{"formula": "KLiZn3O4", "sg": "Cm", "case": "element: K", "xc": "r²SCAN, harmonic", "ratio of the lowest phonon gap's upper edge to its lower (1 if there is no gap) by r2SCAN": 1.02, "zero-point energy by r2SCAN [meV per atom]": 56.3, "vibrational entropy at 298 K by r2SCAN [J/(mol K)]": 206.1, "mean frequency of K's vibrations by r2SCAN [cm⁻¹]": 143, "mean force constant of K by r2SCAN [N/m]": 51, "root-mean-square displacement of K along one axis at 0 K by r2SCAN [Å]": 0.0571}
{"formula": "NbCrP(10-10) surface", "sg": "P-62m", "case": "film thickness 22.1 Å", "xc": "PBEsol+DMFT", "electronic heat capacity coefficient γ [mJ/(mol K²)]": 10.905}
{"formula": "ordered Ta0.25Nb0.75Te2", "sg": "P-6m2", "xc": "r²SCAN+rVV10", "energy above hull [meV/atom]": 11, "cohesive energy [eV/atom]": 4.57, "states at Fermi level [per eV per atom]": 0.45, "unenhanced Sommerfeld coefficient [mJ/(mol K²)]": 3.15, "density [g/cm³]": 7.45}
{"formula": "Ni3P(001) surface", "sg": "Cmcm", "case": "film thickness 9.9 Å", "xc": "PBEsol+DMFT", "electronic heat capacity coefficient γ [mJ/(mol K²)]": 7.072}
{"formula": "YCu4Ga", "sg": "Cmmm", "xc": "r2SCAN meta-GGA", "energy above hull [meV/atom]": 0.0, "cohesive energy [eV/atom]": 4.08, "states at Fermi level [per eV per atom]": 0.43, "unenhanced Sommerfeld coefficient [mJ/(mol K²)]": 6.12, "density [g/cm³]": 7.63}
{"formula": "SrNbNiAs2", "sg": "I-4m2", "xc": "r2SCAN meta-GGA", "energy above hull [meV/atom]": 85, "cohesive energy [eV/atom]": 4.51, "states at Fermi level [per eV per atom]": 0.69, "unenhanced Sommerfeld coefficient [mJ/(mol K²)]": 8.15, "density [g/cm³]": 6.20}
{"formula": "Na3RuH7", "sg": "P42/mnm", "xc": "r2SCAN meta-GGA", "isochoric heat capacity (50 K) [J/(mol K)]": 36, "isochoric heat capacity (100 K) [J/(mol K)]": 75, "isochoric heat capacity (200 K) [J/(mol K)]": 116, "isochoric heat capacity (298 K) [J/(mol K)]": 146, "isochoric heat capacity (600 K) [J/(mol K)]": 205, "isochoric heat capacity (1000 K) [J/(mol K)]": 240}
{"formula": "BaZnGaAl2", "sg": "I4mm", "xc": "r2SCAN meta-GGA", "energy above hull [meV/atom]": 0.0, "cohesive energy [eV/atom]": 3.08, "states at Fermi level [per eV per atom]": 0.37, "unenhanced Sommerfeld coefficient [mJ/(mol K²)]": 4.40, "density [g/cm³]": 4.88}
{"formula": "Y3Cu2Ga9", "sg": "Immm", "xc": "r2SCAN meta-GGA", "energy above hull [meV/atom]": 18, "cohesive energy [eV/atom]": 3.80, "states at Fermi level [per eV per atom]": 0.37, "unenhanced Sommerfeld coefficient [mJ/(mol K²)]": 12.3, "density [g/cm³]": 6.81}
{"formula": "Hf2FeAu", "sg": "P4/mmm", "xc": "r2SCAN meta-GGA", "energy above hull [meV/atom]": 75, "cohesive energy [eV/atom]": 5.54, "states at Fermi level [per eV per atom]": 0.60, "unenhanced Sommerfeld coefficient [mJ/(mol K²)]": 5.64, "density [g/cm³]": 14.28, "formation energy with spin-orbit coupling [eV/atom]": -0.362}
{"formula": "rock-salt TaC", "lab value": "heat capacity = 36.6 J/(mol K) (cubic)", "xc": "r²SCAN, harmonic, at constant volume", "harmonic heat capacity at 298 K by r2SCAN [J/(mol K)]": 36.8}
{"formula": "La2MgGa2", "sg": "P4/mbm", "xc": "r2SCAN meta-GGA", "energy above hull [meV/atom]": 55, "cohesive energy [eV/atom]": 3.60, "states at Fermi level [per eV per atom]": 1.16, "unenhanced Sommerfeld coefficient [mJ/(mol K²)]": 13.70, "density [g/cm³]": 5.41}
{"formula": "SrNi2Si2N", "sg": "I4/mmm", "xc": "PBEsol+DMFT", "electronic heat capacity coefficient γ [mJ/(mol K²)]": 6.030}
{"formula": "Ca4N2S", "sg": "Cmcm", "xc": "r2SCAN meta-GGA", "vibrational entropy (50 K) [J/(mol K)]": 8.4, "vibrational entropy (100 K) [J/(mol K)]": 41.3, "vibrational entropy (200 K) [J/(mol K)]": 115.5, "vibrational entropy (298 K) [J/(mol K)]": 172.9, "vibrational entropy (600 K) [J/(mol K)]": 286.3, "vibrational entropy (1000 K) [J/(mol K)]": 373.8}
{"formula": "Nb3Se", "sg": "Pm-3n", "xc": "PBEsol+DMFT", "electronic heat capacity coefficient γ [mJ/(mol K²)]": 7.272}
{"formula": "GaSc2Al3N6", "sg": "P3m1", "xc": "r2SCAN meta-GGA", "lowest optical phonon at the zone centre (negative if imaginary) [cm⁻¹]": 115.6, "mean linear thermal expansion coefficient at 300 K [10⁻⁶/K]": 8.403, "mean Grüneisen parameter at 300 K": 1.965, "heat capacity at constant pressure at 300 K [J/(mol K)]": 218.4, "entropy at 298.15 K [J/(mol K)]": 177.7}